First-principles data

r2SCAN+rVV10 with HSE06 band edges run on platinum disulphide (PtS2) (R-3m), F(S) defect, at the allowed chemical potentials that minimize its formation energy finished: formation energy with Fermi level in mid gap = 1.19 eV
r2SCAN with HSE06 band edges run on Zn2GeSiN4 (I-4), Vac(N) defect, μ_i fixed by the host's decomposition phases finished: formation energy with Fermi level in mid gap = 2.38 eV